| Compound | Space group | Theory | Result |
|---|---|---|---|
| C2CaNi | Amm2, No. 38 | GGA-PBE | conventional cell volume (8 atoms) 101.4 Å³ |
| C16H12N2O2 | P21/c | r2SCAN+rVV10 | conventional cell volume (64 atoms) 568.3 Å³ |
| akimotoite (MgSiO3) | R-3 | GGA-PBEsol | conventional cell volume (hexagonal axes) 267.3 Å³; number of formula units Z 6; volume per atom 8.911 Å³ |
| Cu4Li7Si4 | P-43m, No. 215 | r²SCAN | conventional cell volume (15 atoms) 190.2 Å³ |
| BeSiN2 | P21/c | r²SCAN | conventional cell volume (Z = 4) 138.7 Å³; volume per atom 8.670 Å³ |
| Ga2BiSbO8 | Cmmm | SevenNet-0 (machine-learned potential) | conventional cell volume 283.2 Å³; number of atoms in the cell 24; volume per atom 11.80 Å³ |
| CrS3Th | Pnma, No. 62 | r²SCAN | conventional cell volume (20 atoms) 416.2 Å³ |
| zinc-blende CoN | - | rSCAN | conventional cell volume 74.90 Å³; number of formula units Z 4 |
| CdMoTeO6 | P-421m | LDA | conventional cell volume 236.9 Å³; number of atoms in the cell 18; volume per atom 13.16 Å³ |
| AlGaN2 | P3m1, No. 156 | PBE+D3(BJ) | conventional cell volume 164.1 Å³; number of formula units Z 4 |
| GaAlO3 | R32 | revPBE | conventional cell volume (hexagonal axes) 286.7 Å³; number of atoms in the cell 30 |
| Al3FeNb2 | P6_3/mmc, No. 194 | r²SCAN | conventional cell volume 181.1 Å³; number of atoms in the cell 12; volume per atom 15.09 Å³ |
| Br2Cl4K2Mo | I4/mmm, No. 139 | r²SCAN | conventional cell volume (18 atoms) 518.0 Å³ |
| BSbO4 | P3121 | PBEsol+D3 | conventional cell volume (Z = 3) 197.3 Å³; volume per atom 10.96 Å³ |
| Si2TaTi | Pmmm, No. 47 | PW91 | conventional cell volume (4 atoms) 61.32 Å³ |
| ClIZr | C2/m, No. 12 | HSE06+D3 | conventional cell volume 328.6 Å³; number of atoms in the cell 12; volume per atom 27.39 Å³ |